{"formula": "Y3AuZn8", "sg": "R3m", "xc": "r2SCAN", "colour CIELAB (L*)": 82, "colour CIELAB (a*)": 2, "colour CIELAB (b*)": 3, "colour CIELAB (C*)": 3}